Simulation summary

rhombohedral NiScAs in R3m by HSE06 hybrid DFT → Heyd–Scuseria–Ernzerhof (HSE06) energy gap Eg 0.00 eV
monoclinic Cr₃O₆H₂ in C2/m by HSE06 hybrid DFT → Heyd–Scuseria–Ernzerhof (HSE06) energy gap Eg 0.00 eV
trigonal Fe₂Bi₂CsO₇ in P312 by HSE06 hybrid DFT → Heyd–Scuseria–Ernzerhof (HSE06) energy gap Eg 0.10 eV
triclinic Ni₇Na₁₃O₂₀ in P1 by HSE06 hybrid DFT → Heyd–Scuseria–Ernzerhof (HSE06) energy gap Eg 1.86 eV
hexagonal Zn₃Sr₂BaSi₃ in P-6m2 by HSE06 hybrid DFT → Heyd–Scuseria–Ernzerhof (HSE06) energy gap Eg 0.00 eV
orthorhombic Mn₃Sr₄O₉ in Imm2 by HSE06 hybrid DFT → Heyd–Scuseria–Ernzerhof (HSE06) energy gap Eg 2.91 eV
monoclinic CuBaBS₃ in C2/m by HSE06 hybrid DFT → Heyd–Scuseria–Ernzerhof (HSE06) energy gap Eg 2.36 eV
TlBiTe2 in R-3m by HSE06 hybrid DFT → Heyd–Scuseria–Ernzerhof (HSE06) energy gap Eg 0.67 eV